DFT results

Crystal; Symmetry; System; Functional; Remark; Result
CsKO3Sn2; Cm, No. 8; -; r²SCAN; -; net magnetic moment μ 0.00 Bohr magnetons per atom
CF2Y2; P-3m1, No. 164; -; r²SCAN; -; formation energy from the elements -2.70 eV/atom
Co5Cu; P-6m2, No. 187; biaxially strained by -1.5% in the (0001) plane; PBE; -; "lattice parameter a 2.459 Å; lattice constant c 12.35 Å; mass per unit volume 9.192 g/cm3; mean NN distance 2.449 Å; min. Co–1NN distance 2.443 Å; d_max from Co to its first coordination shell 2.579 Å"
Br5Cl3TaTl; P1, No. 1; -; r²SCAN+rVV10; -; volume 29.6 Å³/atom
C2CoPu; Amm2, No. 38; -; r²SCAN; -; "maximum atomic magnetic moment μ_max 4.48 μB; μ_0M_s 0.00 T; abs((N_↑ − N_↓)/(N_↑ + N_↓)) at EF 0.0 %; energetic preference for ferromagnetism over the lowest-lying alternative ordering -44 meV per magnetic atom"
CaAl2C2; P-3m1; -; r²SCAN; -; net magnetic moment μ 0.00 Bohr magnetons per atom
NbS2; R-3m, No. 166; atomically thin sheet, 3L; PBE+D3(BJ); -; electronic density of states near the Fermi level (within about 0.2 eV) 0.576 states/eV per atom
Zr2Al; I4/mmm; -; PBE; -; formation energy from the elements -0.28 eV/atom
AsRbSr; P4/nmm, No. 129; -; HSE06; -; "calculated lowest direct bandgap 1.62 eV; calculated SOC-corrected band gap 1.45 eV"
SrTl; Pm-3m; -; PET-OMAD-S (machine-learned potential); -; K0 27 GPa
AsMgTc; P4/nmm, No. 129; -; r²SCAN; -; volume 17.5 Å³/atom
ordered Cs0.25Rb0.75Br; Pm-3m, No. 221; -; r²SCAN0; doubtful: it includes the strain energy of another functional's geometry; energy relative to the composition-weighted average of RbBr and CsBr in their Fm-3m forms 10.72 meV/atom
ordered Hf0.5Ti0.5SSe; Pm, No. 6; atomically thin sheet, 1-layer slab; PBE+D3(BJ); -; cleaving energy 0.45 J/m2
AlGaN3Sc; P3m1, No. 156; -; PBEsol; -; "mass per unit volume 5.282 g/cm3; mean NN distance 2.104 Å; lattice parameter a 3.020 Å; lattice constant c 7.312 Å; ⟨d⟩ from the Ga site to its 6 NNs 2.125 Å"
CNaOP; R3m, No. 160; -; PBE; doubtful: it relaxed to a cell whose proportions differ from the given one's by over 8%; average electron effective mass 1.68 m_e
ordered K0.5Na0.5AlTe2; P4/mcc, No. 124; -; r²SCAN+rVV10; -; formation energy from the elements -0.88 eV/atom
LiAg2; P2/m; (001) surface, 20.2 Å film; r²SCAN; -; workfunction 3.34 eV
O4Pt3(100) surface; Pm-3n, No. 223; -; r²SCAN+rVV10; -; γ_surf 1.73 J/m2
O6Sn2VW; P1, No. 1; -; r²SCAN+rVV10; -; volume 14.9 Å³/atom
Li2ZrN2; P-3m1; +2% uniaxial strain along [11-20]; PBEsol; -; "softest optical mode frequency at q = 0 (negative if unstable) 190.5 1/cm; 300 K lattice thermal conductivity (LTC) transverse to the c axis 14.01 W m⁻¹ K⁻¹; κL,c(300 K) 6.889 W m⁻¹ K⁻¹"
SnSi2C3; P3m1; -; GW (G0W0@PBE); -; calculated E_gap 1.27 eV
Ca2GaGePd4; Pmn21, No. 31; -; PBEsol; -; "mass per unit volume 7.47 g/cm3; density of states at the Fermi level 0.45 per eV per atom"
layered LiO2V; R-3m, No. 166; neutral v_{O} center, under oxygen-rich conditions; r²SCAN+U; -; E_form 6.01 eV
CuRuTa2; I4/mmm, No. 139; -; r²SCAN; -; "electronic density of states near the Fermi level (within about 0.2 eV) 0.665 states/eV per atom; avg. Fermi velocity vF 4.937 10⁵ m/s; VRH shear modulus G 58.80 GPa; VRH Young's modulus 162.5 GPa; C11 254.6 GPa; C12 230.8 GPa"